compound  space group  theory  result
TaSiCSn  #25  PBE  unit cell volume (Z = 1) 68.25 Å³
PdNi2Sn  #123  AM05  unit cell volume (Z = 1) 54.66 Å³
Cr3Si-type Mo3Sn  -  r2SCAN  unit cell volume (8 atoms) 132.6 Å³; volume per atom 16.57 Å³
SrMgRhH6  #216  r2SCAN  unit cell volume (Z = 4) 365.0 Å³
HfZrTiTeO5  #1  r²SCAN+D3(BJ)  unit cell volume (Z = 1) 153.6 Å³
Li4Mn3Ti5O16  #6  r²SCAN+U  unit cell volume 299.0 Å³; number of atoms in the cell 28
BeAl2SiN4  #121  HSE06  unit cell volume (16 atoms) 149.8 Å³; volume per atom 9.360 Å³
Pt7Te  #139  r²SCAN+rVV10  unit cell volume (Z = 4) 549.4 Å³
Zn5S4Se  #160  PBE  unit cell volume (hexagonal axes) 625.4 Å³; number of atoms in the cell 30
MgSn2Se3  #164  PBEsol  unit cell volume (Z = 1) 147.7 Å³
NbV2C2  #166  r²SCAN+SOC  unit cell volume (hexagonal axes) 166.9 Å³; number of atoms in the cell 15; volume per atom 11.12 Å³
Ni6TlIn3  #194  PBE  unit cell volume (20 atoms) 314.8 Å³